1. CuInHfSe3 (space group P21/m): r2SCAN shifted to the HSE06 gap refractive index at long wavelengths 3.11, electronic permittivity 9.66, refractive index at 589 nm 3.68, birefringence at long wavelengths 0.145, birefringence at 589 nm 0.362, onset of direct absorption at 1 per μm 1.45 eV
2. Sb4Te2Se (space group R-3m): r2SCAN+rVV10 net magnetic moment 0.00 μB per atom
3. SrIrAl9 (space group P63/mmc): r2SCAN mean Bader charge (Sr) 1.34 e, mean Bader charge (Ir) -5.42 e, mean Bader charge (Al) 0.45 e
4. Hf-Nb-Al-O glass (cation ratio Hf:Nb:Al = 78:15:7): r2SCAN+rVV10 (remark: a learned potential made the glass) density 8.401 g/cm³, Young's modulus 144.178 GPa, mean coordination of the cations 6.364, mean bond length 2.079 Å, formation energy -3.545 eV/atom